crystal	case	theory	remark	result
In0.1429Ga0.1429Zn0.1429O0.5714 glass	Mg substituting for Zn	hybrid DFT (HSE06)	this method failed its lab check; a learned potential made the glass; the carrier often lies away from the defect	σ of ε(+1/0) − E_VBM over sites 0.16 eV
amorphous O₇₁.₄₃Ta₂₈.₅₇	Cr replacing Ta	hybrid DFT (HSE06)	this method failed its lab check; a learned potential made the glass	σ of ε(+1/0) − E_VBM over sites 0.34 eV; σ of ε(0/-1) − E_VBM over sites 0.20 eV; σ of ε(-1/-2) − E_VBM over sites 0.36 eV; σ of ε(-2/-3) − E_VBM over sites 0.35 eV; σ of ε(0/-2) − E_VBM over sites 0.18 eV
amorphous ZnSnO3	Ti on Sn's site	hybrid DFT (HSE06)	this method failed its lab check; a learned potential made the glass; only 2 of 6 sites gave a value	σ of ε(0/-1) − E_VBM over sites 0.06 eV
amorphous O₆₆.₆₇Sn₃₃.₃₃	H replacing O	hybrid DFT (HSE06)	this method failed its lab check; a learned potential made the glass; only 2 of 6 sites gave a value	σ of ε(+1/-1) − E_VBM over sites 0.00 eV